Compound & Space group & Case & Theory & Remark & Result \\
\hline
BaSr2Si3O9 & P-1 & n-type carriers & HSE06 with spin–orbit coupling & - & absolute Seebeck coefficient S(T = 300 K) at doping level N = 1e+18 cm⁻³ -390 μV K⁻¹; absolute Seebeck coefficient S(T = 300 K) at doping level N = 1e+19 cm⁻³ -200 μV K⁻¹; absolute Seebeck coefficient S(T = 300 K) at doping level N = 1e+20 cm⁻³ -61 μV K⁻¹ \\
SrCaMgF6 & P-31c & n-type carriers & HSE06 with spin–orbit coupling & - & absolute Seebeck coefficient S(T = 300 K) at doping level N = 1e+18 cm⁻³ -418 μV K⁻¹; absolute Seebeck coefficient S(T = 300 K) at doping level N = 1e+19 cm⁻³ -224 μV K⁻¹; absolute Seebeck coefficient S(T = 300 K) at doping level N = 1e+20 cm⁻³ -72 μV K⁻¹ \\
As8Te9 & R-3m & n-type carriers & r2SCAN with spin–orbit coupling & The undoped crystal's own electrons and holes change the coefficient by 10 μV/K or more up to 10¹⁹ per cm³ at 300 K, up to 10²⁰ at 600 K and up to 10²⁰ at 900 K, and the second set's often at heavier doping and lower temperature too. Those values hang on the overlap, and on giving electrons and holes the same relaxation time. r2SCAN can close a real gap. HSE06 gives these bands no gap & absolute Seebeck coefficient S(T = 300 K) at doping level N = 1e+18 cm⁻³ -27 μV K⁻¹; absolute Seebeck coefficient S(T = 300 K) at doping level N = 1e+19 cm⁻³ -60 μV K⁻¹; absolute Seebeck coefficient S(T = 300 K) at doping level N = 1e+20 cm⁻³ -96 μV K⁻¹ \\
perovskite LaRhO3 & - & n-type carriers & r2SCAN with spin–orbit coupling & The undoped crystal's own electrons and holes change the coefficient by 10 μV/K or more up to 10¹⁸ per cm³ at 600 K and up to 10¹⁹ at 900 K, and the second set's often at heavier doping and lower temperature too. Those values hang on the gap, and on giving electrons and holes the same relaxation time. r2SCAN usually makes a gap too narrow. HSE06 gives these bands a gap of 2.12 eV & absolute Seebeck coefficient S(T = 300 K) at doping level N = 1e+18 cm⁻³ -711 μV K⁻¹; absolute Seebeck coefficient S(T = 300 K) at doping level N = 1e+19 cm⁻³ -513 μV K⁻¹; absolute Seebeck coefficient S(T = 300 K) at doping level N = 1e+20 cm⁻³ -319 μV K⁻¹; absolute Seebeck coefficient S(T = 300 K) at doping level N = 1e+21 cm⁻³ -152 μV K⁻¹ \\
CuSnAsS4 & Imma & hole carriers & HSE06 with spin–orbit coupling & - & absolute Seebeck coefficient S(T = 300 K) at doping level N = 1e+18 cm⁻³ 627 μV K⁻¹; absolute Seebeck coefficient S(T = 300 K) at doping level N = 1e+19 cm⁻³ 429 μV K⁻¹; absolute Seebeck coefficient S(T = 300 K) at doping level N = 1e+20 cm⁻³ 236 μV K⁻¹; absolute Seebeck coefficient S(T = 300 K) at doping level N = 1e+21 cm⁻³ 62 μV K⁻¹ \\
La2Zr2O7 & Cmc21 & holes & r2SCAN with spin–orbit coupling & The holes are so heavy that they may hop rather than move in bands, which the calculation assumes & absolute Seebeck coefficient S(T = 300 K) at doping level N = 1e+18 cm⁻³ 741 μV K⁻¹; absolute Seebeck coefficient S(T = 300 K) at doping level N = 1e+19 cm⁻³ 543 μV K⁻¹; absolute Seebeck coefficient S(T = 300 K) at doping level N = 1e+20 cm⁻³ 346 μV K⁻¹; absolute Seebeck coefficient S(T = 300 K) at doping level N = 1e+21 cm⁻³ 159 μV K⁻¹ \\
YScO2Se & P2_1/m & hole carriers & HSE06 with spin–orbit coupling & - & absolute Seebeck coefficient S(T = 300 K) at doping level N = 1e+18 cm⁻³ 543 μV K⁻¹; absolute Seebeck coefficient S(T = 300 K) at doping level N = 1e+19 cm⁻³ 346 μV K⁻¹; absolute Seebeck coefficient S(T = 300 K) at doping level N = 1e+20 cm⁻³ 164 μV K⁻¹; absolute Seebeck coefficient S(T = 300 K) at doping level N = 1e+21 cm⁻³ 41 μV K⁻¹ \\
costibite CoSbS & Pmn2_1 & n-type carriers & HSE06 with spin–orbit coupling & - & absolute Seebeck coefficient S(T = 300 K) at doping level N = 1e+18 cm⁻³ -506 μV K⁻¹; absolute Seebeck coefficient S(T = 300 K) at doping level N = 1e+19 cm⁻³ -312 μV K⁻¹; absolute Seebeck coefficient S(T = 300 K) at doping level N = 1e+20 cm⁻³ -150 μV K⁻¹; absolute Seebeck coefficient S(T = 300 K) at doping level N = 1e+21 cm⁻³ -72 μV K⁻¹ \\
La5AgS8 & I-4 & hole carriers & r2SCAN with spin–orbit coupling & - & absolute Seebeck coefficient S(T = 300 K) at doping level N = 1e+18 cm⁻³ 621 μV K⁻¹; absolute Seebeck coefficient S(T = 300 K) at doping level N = 1e+19 cm⁻³ 423 μV K⁻¹; absolute Seebeck coefficient S(T = 300 K) at doping level N = 1e+20 cm⁻³ 227 μV K⁻¹; absolute Seebeck coefficient S(T = 300 K) at doping level N = 1e+21 cm⁻³ 55 μV K⁻¹ \\
usovite (Ba2CaMgAl2F14) & - & hole carriers & r2SCAN with spin–orbit coupling & The holes are so heavy that they may hop rather than move in bands, which the calculation assumes & absolute Seebeck coefficient S(T = 300 K) at doping level N = 1e+18 cm⁻³ 764 μV K⁻¹; absolute Seebeck coefficient S(T = 300 K) at doping level N = 1e+19 cm⁻³ 566 μV K⁻¹; absolute Seebeck coefficient S(T = 300 K) at doping level N = 1e+20 cm⁻³ 368 μV K⁻¹; absolute Seebeck coefficient S(T = 300 K) at doping level N = 1e+21 cm⁻³ 176 μV K⁻¹ \\
ferroelectric CsH2PO4 & - & n-type carriers & HSE06 with spin–orbit coupling & - & absolute Seebeck coefficient S(T = 300 K) at doping level N = 1e+18 cm⁻³ -397 μV K⁻¹; absolute Seebeck coefficient S(T = 300 K) at doping level N = 1e+19 cm⁻³ -207 μV K⁻¹; absolute Seebeck coefficient S(T = 300 K) at doping level N = 1e+20 cm⁻³ -65 μV K⁻¹ \\
LaY7O12 & C2/c & electrons & HSE06 with spin–orbit coupling & - & absolute Seebeck coefficient S(T = 300 K) at doping level N = 1e+18 cm⁻³ -420 μV K⁻¹; absolute Seebeck coefficient S(T = 300 K) at doping level N = 1e+19 cm⁻³ -227 μV K⁻¹; absolute Seebeck coefficient S(T = 300 K) at doping level N = 1e+20 cm⁻³ -78 μV K⁻¹; absolute Seebeck coefficient S(T = 300 K) at doping level N = 1e+21 cm⁻³ -15 μV K⁻¹ \\